Calculated properties

Crystal	Space group	Case	Method	Remark	Result
Sc3Au2Zn4	C2/m	-	r2SCAN meta-GGA	-	ρλ along the worst axis 20.7 ×10⁻¹⁶ Ω m²
C10H6Br4Cl2CoN2	P-4b2	-	r²SCAN+rVV10	-	G 11.0 GPa; Young's modulus E 27.7 GPa; Poisson's ratio σ 0.26; theoretical density 2.89 g cm⁻³; K 19.0 GPa; universal elastic anisotropy index 0.44
Hf2TeS6	C2/m	missing Te atom, at the defect's most favorable μ limit	r²SCAN+rVV10 with HSE06 band edges	-	formation energy at the VBM for charge state +2 0.67 eV; formation energy at the VBM for charge state +1 2.05 eV; formation energy at the VBM for charge state 0 1.99 eV; formation energy at the VBM for charge state -1 3.22 eV; formation energy at the VBM for charge state -2 3.58 eV; formation energy at the VBM for charge state -3 5.11 eV
Ca7In3N2	Cmmm	-	r2SCAN meta-GGA	-	N(E_F) 0.46 per eV per atom
B2 VRu	Pm-3m	-3% biaxial strain in the (111) plane	DFT (PBEsol)	-	electronic density of states near the Fermi level (within about 0.2 eV) 1.511 states/eV per atom; ⟨v_F⟩ 3.185 10⁵ m/s; E_strained − E_unstrained 33.34 meV atom⁻¹; direction-averaged in-plane stress σ_ip (positive for tension) -14.27 GPa
Ba2ZrTiO6	Fm-3m	neutral Li interstitial, 40-atom cell, from the pure elements	WC	doubtful: it includes the strain energy of another functional's geometry	E_form 1.04 eV
Gd2Be2GeO7	P-421m	at 600 K	r2SCAN meta-GGA	-	lattice thermal conductivity along the a axis within a single 100 nm grain 2.4 W m⁻¹ K⁻¹; lattice thermal conductivity κ_L of an individual 100 nm crystallite along the b axis 2.4 W m⁻¹ K⁻¹; intragrain lattice thermal conductivity along c for a grain size of 100 nm 2.2 W m⁻¹ K⁻¹
amorphous Al65Hf30Ta5 oxide	-	-	r2SCAN meta-GGA	a learned potential made the glass	total dielectric constant (electronic + ionic) 12.538
ordered Mg0.5Hg0.5S	R3m	1 GPa	DFT (PBEsol)	-	minimum optical phonon frequency ω_min at the Γ point (imaginary modes negative) 40.40 cm⁻¹; orientation-averaged phonon thermal conductivity at room temperature 3.180 W m⁻¹ K⁻¹; phonon thermal conductivity perpendicular to the c-axis at room temperature 3.939 W m⁻¹ K⁻¹; lattice thermal conductivity in the c direction at room temperature 1.661 W m⁻¹ K⁻¹; Tr(κ_L)/3 at room temperature with zero isotopic mass variance 3.219 W m⁻¹ K⁻¹
EuY3(PO4)4	Cm	-	r2SCAN meta-GGA	-	electron occupation of the 3p subshell per phosphorus atom 1.0; VBM-referenced center of mass of the occupied P 3p partial DOS -5.06 eV; electron occupation of the 2p subshell per oxygen atom 5.0; VBM-referenced center of mass of the occupied O 2p partial DOS -2.63 eV
K6InTe4Cl	P6_3mc	-	r²SCAN+rVV10	-	average on-site force constant of K 26 N/m; average on-site force constant of In 127 N/m; average on-site force constant of Te 63 N/m; average on-site force constant of Cl 35 N/m
Ca2Pd7ZnP3	I-4m2	-	r2SCAN meta-GGA	metallic, and in good metals electrons carry most of the heat	bulk modulus divided by modulus of rigidity 3.01; longitudinal sound velocity 4.98 km s⁻¹; v_t 2.39 km s⁻¹; mean sound speed 2.69 km s⁻¹; characteristic Debye temperature Θ 313 K; minimum lattice thermal conductivity 0.83 W m⁻¹ K⁻¹